When TaNi₂Si (Pnma) is calculated with r²SCAN, the total magnetic moment per atom is 0.00 μ_B/atom.

When La2Ni3CuSi4 (P-4m2) is calculated with r²SCAN, the occupation n_3d per Cu atom is 9.6, the band center ε_3d − EF of occupied Cu states is -3.57 eV, the occupation n_3p per Si atom is 3.0 and the band center ε_3p − EF of occupied Si states is -3.15 eV.

When Sc2TeSe (P-6m2) (+3% uniaxial strain along [0001]) is calculated with GGA-PBEsol, the D(E) averaged from about 0.2 eV below to about 0.2 eV above EF is 0.809 states/eV per atom, the average Fermi velocity is 2.963 10⁵ m/s, the isotropically averaged Drude plasma energy is 3.143 eV, the unscreened plasma energy in the basal plane is 3.038 eV, the ωp ∥ c is 3.344 eV and the ρ × λ (directional average) is 17.80 10⁻¹⁶ Ω m².

We ran evGW0@PBEsol on GaBaBO₄ (Pnma) and found that its theoretical Eg (direct) is 5.816 eV.

We ran r2SCAN+U+rVV10 on KFe(HAsO4)(H2AsO4)2·H2O (Pc) and found that its density is 3.22 g/cm3 and its energy relative to competing phases is -8 meV/atom.

When Sc₂H₃P₃O₉ (P6₃/m) is calculated with r2SCAN shifted to the HSE06 gap, the RI (long-wavelength limit) is 1.59, the electronic contribution to the dielectric constant is 2.53, the refractive index at 589 nm is 1.61, the zero-frequency electronic birefringence Δn(0) is 0.028, the Δn at 589 nm is 0.028 and the Abbe number is 56.

When TaMnBa₄O₈ (Cmmm) is calculated with r2SCAN+U and HSE06, the electronic contribution to the dielectric constant is 4.14, the lattice contribution to the static dielectric constant is 15.9, the index of refraction is 2.04, the optical anisotropy Δn is 0.060, the reflectance R (hν < Eg) is 0.116 and the optical polarizability is 27.1 Å³ per formula unit.

We ran r²SCAN on Ir₅PtS₈ (F4̄3m) and found that its avg. Bader vol. (Pt) is 22.2 Å3, its avg. Bader vol. (Ir) is 16.5 Å3 and its avg. Bader vol. (S) is 16.9 Å3.

When YO₂H₂I (P2₁/m) is calculated with r2SCAN+rVV10, the in-plane conduction-band effective mass is 2.4 mₑ, the electron DOS mass mde is 1.7 mₑ, the effective DOS Nc (T = 300 K) is 5.6e+19 cm⁻³, the gap to the next-higher conduction band is 0.57 eV, the mh is 0.65 mₑ and the hole effective mass parallel to the layers is 0.45 mₑ.

When Y6CoPt2 (P21/c) is calculated with r²SCAN, the volume per atom is 26.0 Å^3/atom.

We ran r2SCAN+rVV10 on a NbBa₃P₃O(011) slab (Pnma) (BaP termination above BaP and NbO, from the bulk band edges) and found that its surface ionization potential (IP) is 3.55 eV.

When TiZnSb₂O₆ (P1) is calculated with r²SCAN, the occupation n_5p per Sb atom is 1.5, the barycentre of the filled part of the Sb 5p band referenced to the valence band edge Ev is -3.74 eV, the occupation n_2p per O atom is 5.0 and the barycentre of the filled part of the O 2p band referenced to the valence band edge Ev is -3.29 eV.

We ran r2SCAN+rVV10 shifted to the HSE06 gap on Sn₂BF₇ (Pnma) and found that its direct absorption edge (α = 1 μm⁻¹) is 5.44 eV, its theoretical optical absorption onset relative to Eg is 0.03 eV, its direct absorption edge (α = 10 μm⁻¹) is 5.70 eV, its direct absorption coefficient at 589 nm is 0.00 per μm and its ideal solar cell efficiency for a 0.5 μm thick absorber with direct absorption only is 0.0 %.

When BaCa2MgSi2O8 (P-3) is calculated with r²SCAN, the maximum phonon frequency is 1079 1/cm, the highest Γ-point LO phonon wavenumber is 1078 1/cm, the mean vibrational frequency is 408 1/cm, the ΘD from the first moment of the phonon DOS is 782 K, the widest gap in the phonon density of states is 292 1/cm and the zero-point vibrational energy is 75.8 meV/atom.

When TlMnVF6 (C2) is calculated with r2SCAN+U, the mean net atomic charge of Tl from Bader analysis is 0.93 e, the mean net atomic charge of Mn from Bader analysis is 1.65 e, the mean net atomic charge of V from Bader analysis is 2.11 e and the mean net atomic charge of F from Bader analysis is -0.78 e.

We ran r²SCAN on ordered Hf₀.₅Ti₁.₅Fe (P4/mmm) and found that its C11 is 206 GPa, its C12 is 41.7 GPa, its C13 is 72.3 GPa, its C33 is 184 GPa, its C44 is 54.8 GPa and its C66 is 47.7 GPa.

When VNbBaO₆ (P3) is calculated with r²SCAN, the K/G is 2.40, the longitudinal sound velocity is 5.38 km s⁻¹, the transverse speed of sound is 2.78 km s⁻¹, the average elastic wave velocity vm is 3.12 km s⁻¹, the characteristic Debye temperature Θ is 378 K and the minimum lattice thermal conductivity is 1.0 W/(m K).

We ran r²SCAN on KLi4AlO4 (P21/c) and found that its K/G is 1.61, its longitudinal sound velocity is 7.21 km s⁻¹, its transverse speed of sound is 4.20 km s⁻¹, its average elastic wave velocity vm is 4.66 km s⁻¹, its characteristic Debye temperature Θ is 626 K and its minimum lattice thermal conductivity is 1.8 W/(m K).

When In₂NiPd (P3m1) is calculated with PET-OMat-S (machine-learned potential) (remark: without LO-TO splitting), the maximum zone-center phonon frequency (no LO-TO splitting) is 200 1/cm.

When Zn₂ScY₂ (Immm) is calculated with r²SCAN, the mean net atomic charge of Y from Bader analysis is 1.40 e, the mean net atomic charge of Sc from Bader analysis is 0.91 e and the mean net atomic charge of Zn from Bader analysis is -1.85 e.

We ran HSE06 with spin–orbit coupling on holes in Al₂InN₃ (Cc) and found that its 900 K Seebeck coefficient when doped to 1e+18 carriers per cubic centimeter is 799 μV K⁻¹, its 900 K Seebeck coefficient when doped to 1e+19 carriers per cubic centimeter is 601 μV K⁻¹, its 900 K Seebeck coefficient when doped to 1e+20 carriers per cubic centimeter is 403 μV K⁻¹ and its 900 K Seebeck coefficient when doped to 1e+21 carriers per cubic centimeter is 212 μV K⁻¹.

We ran r2SCAN+U on TiCoF₆ (R3̄) and found that its root-mean-square displacement of Co along one axis at 298 K is 0.090 Å, its root-mean-square displacement of Ti along one axis at 298 K is 0.085 Å and its root-mean-square displacement of F along one axis at 298 K is 0.122 Å.

We ran HSE on Mg3Ta3Nb3O11 (P3m1) (temperature: 300) and found that its highest principal lattice thermal conductivity at 300 K from the Peierls–Boltzmann equation with the HSE06 hybrid functional is 17.51 W/(m K), its average isotopically pure lattice thermal conductivity at 300 K (BTE, HSE06) is 15.98 W/(m K), its 4ph share of the total scattering rate of heat-carrying phonons at 300 K (HSE06 phonon BTE) is 1.4 %, its Λ50 at 300 K (phonon BTE, HSE06) is 151.8 nm, its a-axis lattice thermal conductivity at 300 K (BTE, HSE06) is 17.51 W/(m K) and its BTE-calculated LTC along the b axis at 300 K using HSE06 is 17.51 W/(m K).

We ran r2SCAN+rVV10 with HSE06 band edges on interstitial N in thorium nitride iodide (P4/nmm) and found that its luminescence band width at 300 K for capture of an electron by the defect with charge 0 is 0.55 eV.